Calculated properties

At the r²SCAN level, monoclinic Ca2 Dy1 O6 Ta1 in P2_1/c, #14 (remark: 4f moments left out) shows a total spin moment per formula unit of 0.00 μB.

According to r²SCAN, genthelvite (Zn4Be3Si3O12S) has a total spin moment per formula unit of 0.00 μB.

At the r²SCAN level, high-temperature tetragonal La2NiO4 (remark: other calculations of this phase find no net moment) shows a total magnetic moment per formula unit of 1.99 μB.

At the r²SCAN+rVV10 level, Nb2VS4 in P-31m (remark: the magnetic order is undecided) shows a magnetic moment of 0.96 μB per formula unit.

At the r²SCAN level, cubic Li1 O1 Pd2 Ti3 in Fd-3m, #227 (remark: the magnetic order is undecided) shows a net magnetic moment per formula unit of 0.53 μB.

According to r²SCAN, tetragonal Nb1 O4 Y1 in I4_1/amd, #141 has a total spin moment of 0.00 μB/formula unit.

According to r²SCAN, rhombohedral F6 Tc1 Zn1 in R-3, #148 has a magnetic moment of 3.00 μB/formula unit.

At the PBE+U level, monoclinic Eu1 Ga4 Pt1 in P2_1/m, #11 shows a total magnetic moment per formula unit of 0.00 μB.